DFT results

* Sc3GaN [Cmcm]: r²SCAN Sc 3d orbital occupancy per atom 1.7, E_F-referenced center of mass of the occupied Sc 3d partial DOS -1.96 eV, Ga 4s orbital occupancy per atom 1.3, E_F-referenced center of mass of the occupied Ga 4s partial DOS -6.31 eV, Ga 4p orbital occupancy per atom 2.8, E_F-referenced center of mass of the occupied Ga 4p partial DOS -1.71 eV